Computed values

| formula | symmetry | system | functional | remark | result | measured |
|---|---|---|---|---|---|---|
| TlCl | Pm-3m | - | r2SCAN meta-GGA | - | density-of-states mass of the electrons 0.551 mₑ; electron mass in the lightest direction 0.26 mₑ; electron mass in the heaviest direction 0.26 mₑ; electrons' distance to the next band at their edge 4.52 eV; density-of-states mass of the holes 1.035 mₑ; hole mass in the lightest direction 0.502 mₑ | electron mass 0.56 m_e (polaron mass, low temperature, cyclotron resonance), hole mass 0.58 m_e (along [100], polaron mass, X point, parallel to 100, cyclotron resonance) |
| zincblende boron phosphide | - | - | GGA-PBEsol | - | mean electron mass 0.32 m_e | electron mass 0.67 m_e (zincblende, 300 K) |
| LiBiSe2 | Fdd2 | - | r2SCAN meta-GGA | - | electronic permittivity 19.65 | - |
| alpha-titanium | - | under biaxial strain of -1% in the (0001) plane | GFN1-xTB (tight binding) | - | energy relative to the unstrained cell 3.060 meV/atom; mean in-plane stress, positive in tension -2.771 GPa | - |
| Mn6As2Se3 | R3m | - | r2SCAN+rVV10 | - | density 5.25 g/cm³; cohesive energy 3.82 eV/atom | - |
| BiI3 (bismuth triiodide) | P-31m | - | perturbation theory for the dielectric response (r2SCAN) | - | electronic permittivity behind the polarons 6.09 | - |
| NaEuOs4P4 | P4/mmm | - | r2SCAN meta-GGA | - | net moment 0.00 μB/atom | - |
| K3BP2 | C2/c | - | r2SCAN+rVV10 | - | energy above competing phases -90 meV/atom | - |
| Li2Er4H4S5 | R-3m | - | GGA-PBEsol | - | density 6.67 g/cm³ | - |
| InGaS2 | P63mc | ultrathin sheet, layer number N = 1 | PBE+D3(BJ) | - | cleavage energy 0.29 J/m2 | - |
| SrPd5P3 | Cmcm | - | GGA-PBEsol | - | mean linear thermal expansion at 300 K in the full quasi-harmonic approximation by PBEsol 13.7 10⁻⁶/K; share of the other modes' expansion at 300 K that stiffening modes cancel, by PBEsol 0.0 % | - |
| Mn2GeAs3 | Cc | - | r2SCAN meta-GGA | - | density 4.75 g/cm³; energy above competing phases 146 meV/atom; cohesive energy 3.33 eV/atom; states at Fermi level 0.25 per eV per atom | - |
| CsZn2As2 | I4/mmm | - | GGA-PBEsol | - | net moment 0.00 μB/atom | - |
| HClO (hypochlorous acid) | P212121 | - | r2SCAN+D4 | - | density 1.54 g/cm³; energy above competing phases 174 meV/atom | - |
| Th2Au2In | P4/mbm | - | r2SCAN meta-GGA | - | volume 25.7 Å³/atom | - |
| KYPb | F-43m | - | HSE06 hybrid DFT | - | calculated least direct gap 0.88 eV; density 4.81 g/cm³ | - |
| Sr2Lu6O11 | C2/m | - | r2SCAN meta-GGA | - | energy of formation -3.64 eV/atom | - |
| BaY2BeO5 | I4/mcm | - | r2SCAN meta-GGA | - | density 6.03 g/cm³; energy above competing phases 39 meV/atom; cohesive energy 6.55 eV/atom | - |
| Pt2Si (diplatinum silicide) | I4/mmm | under biaxial strain of +3% in the (001) plane | r2SCAN meta-GGA | without LO-TO splitting | top optical phonon 329 cm-1 | - |
| AgSO4 | Ibam | - | HSE06 hybrid DFT | - | volume 15.4 Å³/atom | - |
| KRh3Ge2Sb | I4/mmm | non-spin-polarized | r2SCAN+rVV10 | - | density 6.67 g/cm³; cohesive energy 4.59 eV/atom; states at Fermi level 0.394 per eV per atom | - |
| hexagonal molybdenum phosphide | - | under 2 GPa pressure | GGA-PBEsol | - | change in volume -0.839 % | - |
| Sm2AcV3O12 | I41/amd | temperature: 1200 | PET-OMat corrected by r2SCAN, by classical dynamics at 300 K | - | linear thermal expansion at 300 K in dynamics under a potential corrected by DFT 5.1 10⁻⁶/K | - |
| ZrNb2C3 | P-3m1 | - | r2SCAN meta-GGA | - | resistivity times mean free path, ρλ (along c) 13.35 10⁻¹⁶ Ω m² | - |